With r²SCAN, we obtain for BaCaO6SrW (F-43m) (remark: has imaginary modes) a largest imaginary phonon frequency of -150 cm⁻¹ and a maximum phonon frequency of 861 cm⁻¹.
Calculations on Cr3InS5 (C2/m) with r²SCAN (remark: has imaginary modes) yield a largest imaginary phonon frequency of -16 cm⁻¹, a maximum phonon frequency of 385 cm⁻¹ and a highest zone-center longitudinal optical phonon frequency of 380 cm⁻¹.
Calculations on AgSe2SrTeY (Cmcm) with r2SCAN+rVV10 (remark: has imaginary modes) yield a largest imaginary phonon frequency of -24 cm⁻¹, a maximum phonon frequency of 211 cm⁻¹ and a highest zone-center longitudinal optical phonon frequency of 211 cm⁻¹.
With r2SCAN+rVV10, we obtain for AgLaSe4Sr2 (P2/m) (remark: has imaginary modes) a largest imaginary phonon frequency of -21 cm⁻¹, a maximum phonon frequency of 211 cm⁻¹ and a highest zone-center longitudinal optical phonon frequency of 211 cm⁻¹.
With r²SCAN, we obtain for Pd5Se (C2/m) (remark: has imaginary modes) a largest imaginary phonon frequency of -47 cm⁻¹ and a maximum phonon frequency of 212 cm⁻¹.
With r2SCAN+rVV10, we obtain for Ag3BrSe3Te (R3m) (remark: has imaginary modes) a largest imaginary phonon frequency of -19 cm⁻¹ and a maximum phonon frequency of 238 cm⁻¹.
With r²SCAN, we obtain for Ag2CO3 (C2/c) (remark: has imaginary modes) a largest imaginary phonon frequency of -27 cm⁻¹, a maximum phonon frequency of 1512 cm⁻¹ and a highest zone-center longitudinal optical phonon frequency of 1512 cm⁻¹.
Calculations on AsNP2Sr6 (P21/c) with r2SCAN+rVV10 (remark: has imaginary modes) yield a largest imaginary phonon frequency of -29 cm⁻¹, a maximum phonon frequency of 378 cm⁻¹ and a highest zone-center longitudinal optical phonon frequency of 378 cm⁻¹.